Calculated properties

Compound	Space group	Case	Theory	Result	lab value
Nb3In	Pm-3n	-	r2SCAN meta-GGA	density 8.754 g/cm³; mean distance to the nearest neighbour 2.731 Å; lattice constant a 5.305 Å; mean distance from In to its 12 nearest neighbours 2.966 Å	a = 5.304 Å (annealed)
L12 TiPd3	Pm-3m	+0.8% uniaxial strain along [001]	DFT (PBEsol)	density 10.51 g/cm³; mean distance to the nearest neighbour 2.727 Å; shortest distance from Ti to its first shell of neighbours 2.727 Å; longest distance from Ti to its first shell of neighbours 2.742 Å; mean transverse strain -0.273 %	-
OSeTh	#129	-	DFT (PBE)	density 9.37 g/cm³; energy above competing phases -99 meV/atom; cohesive energy 6.92 eV/atom	density 9.49 g/cm³ (PbFCl type, X-ray density, X-ray diffraction)
AgOSbTh	#129	-	r2SCAN meta-GGA	density 9.65 g/cm³; energy above competing phases 24 meV/atom; cohesive energy 5.45 eV/atom	-
TiOBr2	Imm2	-	r2SCAN meta-GGA	density 4.03 g/cm³; energy above competing phases 112 meV/atom; cohesive energy 4.54 eV/atom	TiOBr2 (phase not stated): density 3.42 g/cm³ (293 K)
AsGa2InTe3	#8	-	r²SCAN+rVV10	density 5.64 g/cm³; energy above competing phases 37 meV/atom; cohesive energy 3.13 eV/atom	-
C4NbV4	#87	-	r2SCAN meta-GGA	density 6.15 g/cm³; energy above competing phases 76 meV/atom; cohesive energy 6.76 eV/atom; states at Fermi level 0.69 per eV per atom	-
BaPdS2	#63	-	optB86b-vdW	density 5.09 g/cm³; energy above competing phases 8 meV/atom	-
P2VW	#164	-	r2SCAN meta-GGA	density 8.92 g/cm³; energy above competing phases 40 meV/atom; cohesive energy 5.52 eV/atom; states at Fermi level 0.47 per eV per atom	-
La2S5Sn	#55	-	r2SCAN meta-GGA	density 5.07 g/cm³; energy above competing phases -12 meV/atom; cohesive energy 5.02 eV/atom	-
O12Sc6W	#148	-	r2SCAN meta-GGA	density 4.98 g/cm³; energy above competing phases -10 meV/atom; cohesive energy 7.05 eV/atom	-
As2K2Ni	#63	-	DFT (PBE)	density 3.49 g/cm³; energy above competing phases -22 meV/atom; cohesive energy 2.91 eV/atom	-